First-principles data

r2SCAN+U predicts that ZnTiW(PO4)3 (R3c) has a site moments (Ti) of 0.10 μB and a site moments (W) of 1.38 μB.

r2SCAN gives rhombohedral rubidium yttrium plutonium oxide Rb3Y3PuO8 (R-3m) a site moments (Pu) of 3.56 μB.

r2SCAN predicts that tetragonal BaSr2LaRh intermetallic (P4/mmm) has a site moments (Ba) of 0.09 μB, a site moments (La) of -0.03 μB and a site moments (Rh) of 0.08 μB.

r2SCAN+U+rVV10 predicts that monoclinic thallium titanium tin chloride TlTiSnCl6 (C2/c) has a site moments (Ti) of 0.83 μB.